La<sub>2</sub>AlGe<sub>2</sub> [P4/mbm, No. 127], neutral H interstitial (H<sub>i</sub>), 30-atom cell | PBEsol | mean density of states in a window of roughly ±0.4 eV centred on E<sub>F</sub> 0.494 states/eV per atom
YSc3Hf4Ag4 [Cm] | r2SCAN | mean density of states in a window of roughly ±0.4 eV centred on E<sub>F</sub> 0.806 states/eV per atom | highest Γ-point phonon frequency of the simulation cell 228.0 cm^-1 | enthalpy of mixing ΔH<sub>mix</sub> from the Cmcm end members ScHfAg and YHfAg 7.865 meV/atom
Ni<sub>3</sub>Au<sub>3</sub>Ag<sub>2</sub> [Fmm2, No. 42] | r2SCAN (remark: doubtful) | mean density of states in a window of roughly ±0.4 eV centred on E<sub>F</sub> 0.768 states/eV per atom | spin polarisation of the electronic states near the Fermi level -56.63 % | G<sub>VRH</sub> 33.27 GPa | Hill-averaged Young's modulus 92.87 GPa | highest Γ-point phonon frequency of the simulation cell 213.1 cm^-1 | maximum spin magnetic moment on a single atom 0.619 Bohr magnetons
Zr2TiSe3Te3 [Cm], Bi substituting for Se (next to 3 Zr), 1 in 9 | LDA | mean density of states in a window of roughly ±0.4 eV centred on E<sub>F</sub> 0.386 states/eV per atom